formula	symmetry	case	method	remark	result
Sn₂Te₂Se	Pnma, No. 62	-	HSE06	-	calculated band gap E_g 0.14 eV
β-YF3-type gadolinium trifluoride	-	(010) face, thickness t = 3.5 Å	PBEsol	-	surface electron affinity (EA) 4.43 eV
Ba₂Cu₃Sn₅	Ibam, No. 72	-	r2SCAN	-	D_calc 7.03 g cm⁻³; formation energy with respect to competing phases 29 meV per atom; cohesion energy 3.60 eV atom⁻¹; total DOS at the Fermi energy 0.37 per eV per atom
KNpCl6	P-31c	-	r2SCAN+rVV10	-	atomic volume 30.8 Å³ per atom
Mg2CdZn2S5	R3m	-	PET-OMat-S (machine-learned potential)	-	lowest q = 0 optical phonon frequency ν_opt (minus sign if imaginary) 33.16 cm^-1
amorphous In60Zn33Al7 oxide	-	-	r2SCAN with HSE06's shift	a learned potential made the glass	refractive index n at λ = 633 nm 2.092
CaAgZn	C2/m, No. 12	-	r2SCAN	-	imaginary part of the interband dielectric function at 3 eV 4.2; imaginary part of the interband dielectric function at 5 eV 3.5
Nb₂VW	P4/mmm, No. 123	-	vdW-DF3-opt1	-	atomic volume 16.0 Å³ per atom
Ta₃B₄/c-BN(110) Schottky contact	-	-	r2SCAN with HSE06 band edges	this method failed its lab check	electron Schottky barrier 2.94 eV; hole Schottky barrier 2.84 eV
TmAcWO6	P312	W on Tm's site	HSE06	4f levels left out	triple donor level (3+/2+) above E_v 2.89 eV; triple donor level (3+/2+) below E_c 1.79 eV; double donor level (2+/+) above E_v 3.25 eV; double donor level (2+/+) below E_c 1.43 eV; donor level (+/0) above E_v 3.73 eV; donor level (+/0) below E_c 0.94 eV
BaCu₃InS₄	Ama2, No. 40	electron carriers	HSE06 with spin–orbit coupling	-	thermopower S with 1e+18 carriers/cm³ at 600 K -415 μV/K; thermopower S with 1e+19 carriers/cm³ at 600 K -224 μV/K; thermopower S with 1e+20 carriers/cm³ at 600 K -78 μV/K
SrCaSnO₄	Pmc2₁, No. 26	-	MACE-MPA-0 (machine-learned potential)	-	polycrystalline transverse sound velocity 3.216 km/s; θ_D^el 439.0 K
NaAgC₂	P4/mmm, No. 123	-	HSEsol	-	bulk modulus 42 GPa
TiO2	I41/amd	La migration by the vacancy mechanism, anatase, on Ti's site, paired with a vacancy of Ti, charge -5	HSE06	-	energy barrier for migration along [1 0 0] 2.30 eV
NdVAsO	P4/nmm, No. 129	-	r2SCAN	4f moments left out	largest local moment 1.49 μB; magnetization 0.00 T; magnitude of the spin polarization at the Fermi level 0.00 %; energy of the lowest non-ferromagnetic order relative to the ferromagnetic state -90 meV per magnetic atom
Cr₃Ga/β-Ga₂O₃(001) Schottky contact	-	-	r2SCAN with HSE06 band edges	this method failed its lab check	electron Schottky barrier 0.82 eV; hole Schottky barrier 3.37 eV
LiAl(CN₂)₂	Pbcn, No. 60	-	r2SCAN	-	average Li vibrational frequency ω_av 289 cm^-1; average Al vibrational frequency ω_av 373 cm^-1; average C vibrational frequency ω_av 897 cm^-1; average N vibrational frequency ω_av 627 cm^-1
Cs3TbF6	Fm-3m	(110) surface, ending in 2 F over Cs3TbF2, from the bulk band edges	r2SCAN	4f levels left out	surface IP 7.30 eV
ordered Mg₂Ge₀.₅Si₀.₅	P4/mmm, No. 123	-	r2SCAN	-	distance between the nearest magnesium and germanium atoms 2.75 Å; distance between the nearest magnesium and silicon atoms 2.75 Å
AcI₂Cl	Cmcm, No. 63	-	r2SCAN+rVV10 shifted to the HSE06 gap	-	direct absorption edge (α = 1 μm⁻¹) 4.43 eV; calculated absorption threshold measured from the band-gap energy 0.38 eV; direct absorption edge (α = 10 μm⁻¹) 4.78 eV; absorption coefficient at 589 nm from direct transitions 0.00 per μm; ideal solar conversion efficiency of a 0.5 micron thick PV cell without phonon-assisted absorption 0.0 %
Cs2TaSBr5	I4mm	-	r2SCAN	doubtful	m_h* (harmonic average over directions) 1.538 m_0
LaMg₂Ir₂	I4/mmm, No. 139	-	r2SCAN	-	imaginary part of the interband dielectric function at 3 eV 17; imaginary part of the interband dielectric function at 5 eV 5.6
Na₂ZrO₃ (sodium metazirconate)	C2/c, No. 15	-	r2SCAN	-	bulk modulus 92 GPa
Na₂Zn(CO₃)₂	R3̄, No. 148	-	r2SCAN shifted to the HSE06 gap	-	RI at 589 nm (polarization ⊥ c) 1.70; n (E ∥ c, λ = 589 nm) 1.51